{"compound": "Bi₂IrMg₈", "space_group": "No. 12", "method": "r²SCAN", "conventional cell volume [Å³]": 502.0, "number of atoms in the cell": 22}
{"compound": "parkerite-type Bi₂Pd₃Se₂", "method": "vdW-DF", "conventional cell volume [Å³]": 677.1, "number of formula units Z": 4}
{"compound": "antiperovskite TlCa₃N", "method": "r²SCAN", "conventional cell volume [Å³]": 118.8, "number of atoms in the cell": 5, "volume per atom [Å³]": 23.75}
{"compound": "V₅P₄Br₄", "space_group": "No. 8", "method": "LDA", "conventional cell volume [Å³]": 445.0, "number of atoms in the cell": 26}
{"compound": "WCoP2", "space_group": "P63/mmc", "method": "r²SCAN", "conventional cell volume (Z = 2) [Å³]": 104.6}
{"compound": "HfSc", "space_group": "No. 51", "method": "r²SCAN", "conventional cell volume (4 atoms) [Å³]": 92.64}
{"compound": "BaBe₂P₂O₈", "space_group": "No. 147", "method": "r²SCAN", "conventional cell volume (Z = 1) [Å³]": 165.0}
{"compound": "Al₂InP₃", "space_group": "No. 156", "method": "PBEsol", "conventional cell volume (12 atoms) [Å³]": 264.2}
{"compound": "Zr6CrSb2", "space_group": "P-62m", "method": "r²SCAN", "conventional cell volume (9 atoms) [Å³]": 193.9, "volume per atom [Å³]": 21.54}
{"compound": "LuAlMgO₄", "space_group": "No. 107", "method": "LDA", "conventional cell volume (14 atoms) [Å³]": 145.1}
{"compound": "HgZn2In4Se9", "space_group": "P1", "method": "r2SCAN+rVV10", "conventional cell volume [Å³]": 432.0, "number of atoms in the cell": 16, "volume per atom [Å³]": 27.00}
{"compound": "D022 TaNi3", "space_group": "I4/mmm", "method": "SevenNet-l3i5 (machine-learned potential)", "conventional cell volume (8 atoms) [Å³]": 98.81}
{"compound": "SnGe₂C", "space_group": "No. 25", "method": "LDA", "conventional cell volume [Å³]": 72.62, "number of atoms in the cell": 4}
{"compound": "Lu3SeS2", "space_group": "P-3m1", "method": "PBEsol", "conventional cell volume (6 atoms) [Å³]": 117.5}
{"compound": "ZrNi", "space_group": "Pnma", "method": "PET-OMAD-S (machine-learned potential)", "conventional cell volume [Å³]": 128.7, "number of formula units Z": 4}
{"compound": "TiTe (titanium monotelluride)", "space_group": "No. 62", "method": "PBEsol", "conventional cell volume (Z = 4) [Å³]": 164.8, "volume per atom [Å³]": 20.60}
{"compound": "AlGeTe2", "space_group": "R-3m", "method": "HSE06", "conventional cell volume (hexagonal axes) [Å³]": 303.0, "number of formula units Z": 3}
{"compound": "ordered Hg₀.₅Zn₀.₅S", "space_group": "No. 160", "method": "PET-OMat-S (machine-learned potential)", "conventional cell volume (hexagonal axes, 12 atoms) [Å³]": 281.0}
{"compound": "PtMnTiHf", "space_group": "No. 99", "method": "OFR2", "conventional cell volume [Å³]": 61.24, "number of atoms in the cell": 4, "volume per atom [Å³]": 15.31}
{"compound": "Zn₄HgS₂Te₃", "space_group": "No. 8", "method": "HSE06", "conventional cell volume [Å³]": 522.2, "number of formula units Z": 2}
{"compound": "Y2SbSe", "space_group": "P4/mmm", "method": "SCAN", "conventional cell volume (Z = 1) [Å³]": 106.8}
{"compound": "RuAs₂O₆", "space_group": "No. 136", "method": "r²SCAN", "conventional cell volume [Å³]": 185.6, "number of formula units Z": 2}
{"compound": "SrCo₂P₂O₈", "space_group": "No. 2", "method": "r2SCAN+U", "conventional cell volume [Å³]": 307.8, "number of atoms in the cell": 26}
{"compound": "USn", "space_group": "P4/mmm", "method": "PBEsol", "conventional cell volume (Z = 1) [Å³]": 45.09}
{"compound": "Pt₂SnS₂Se₄", "space_group": "No. 164", "method": "r2SCAN+D3(BJ)", "conventional cell volume (Z = 1) [Å³]": 198.0, "volume per atom [Å³]": 22.00}
{"compound": "BaBF₅", "space_group": "No. 31", "method": "PBE", "conventional cell volume (14 atoms) [Å³]": 200.6}
{"compound": "Sn₄SSe₂Te", "space_group": "No. 99", "method": "r²SCAN", "conventional cell volume [Å³]": 227.1, "number of formula units Z": 1}
{"compound": "Ru₂Y₂I", "space_group": "No. 166", "method": "r²SCAN", "conventional cell volume (hexagonal axes, Z = 3) [Å³]": 394.3, "volume per atom [Å³]": 26.29}
{"compound": "Ra₃GeO", "space_group": "No. 194", "method": "r2SCAN+rVV10", "conventional cell volume [Å³]": 331.5, "number of atoms in the cell": 10}
{"compound": "TaZrSr₂O₆", "space_group": "No. 225", "method": "HSE06", "conventional cell volume (40 atoms) [Å³]": 543.7}
{"compound": "AlLuSi₂", "space_group": "No. 164", "method": "rev-vdW-DF2", "conventional cell volume [Å³]": 149.8, "number of formula units Z": 2}
{"compound": "InZnZr₂", "space_group": "No. 123", "method": "PBEsol", "conventional cell volume (4 atoms) [Å³]": 77.87}